{"compound": "trigonal Au₂HfSc₂", "space_group": "P3̄m1", "method": "PBEsol", "cell volume V (5 atoms) [Å³]": 107.0}
{"compound": "orthorhombic MoP₂", "space_group": "Cmc2₁", "method": "PET-OMat-S (machine-learned potential)", "cell volume V [Å³]": 177.3, "number of atoms in the cell": 12}
{"compound": "zinc-blende BeSe", "space_group": "F-43m", "method": "LDA", "cell volume V (Z = 4) [Å³]": 131.8}
{"compound": "hexagonal W₂Se₃S", "space_group": "P6̄m2", "method": "r2SCAN+D4", "cell volume V [Å³]": 241.7, "number of formula units Z": 2, "volume per atom [Å³]": 20.14}
{"compound": "monoclinic PdPtSi₂", "space_group": "P2₁/m", "method": "SevenNet-l3i5 (machine-learned potential)", "cell volume V [Å³]": 122.6, "number of formula units Z": 2}
{"compound": "tetragonal MgLiCsS₂", "space_group": "I4̄m2", "method": "LAK", "cell volume V [Å³]": 250.9, "number of atoms in the cell": 10, "volume per atom [Å³]": 25.09}
{"compound": "orthorhombic OsOF₃", "space_group": "Cmcm", "method": "rev-vdW-DF2", "cell volume V (20 atoms) [Å³]": 237.4, "volume per atom [Å³]": 11.87}
{"compound": "monoclinic Ta₅InS₈", "space_group": "C2/m", "method": "r²SCAN", "cell volume V (28 atoms) [Å³]": 530.0}
{"compound": "rhombohedral LiICl₂", "space_group": "R3̄m", "method": "SevenNet-0 (machine-learned potential)", "remark": "doubtful: it relaxed to a cell whose proportions differ from the given one's by over 8%", "cell volume V (hexagonal axes) [Å³]": 445.8, "number of formula units Z": 3, "volume per atom [Å³]": 37.15}
{"compound": "YMnO3", "space_group": "P63cm", "method": "PBE0", "cell volume V (Z = 6) [Å³]": 369.9}
{"compound": "hexagonal KO", "space_group": "P6̄m2", "method": "PBEsol", "cell volume V (4 atoms) [Å³]": 72.53}
{"compound": "RuNi5Al6", "space_group": "Cmmm", "method": "PBEsol", "cell volume V (24 atoms) [Å³]": 288.0, "volume per atom [Å³]": 12.00}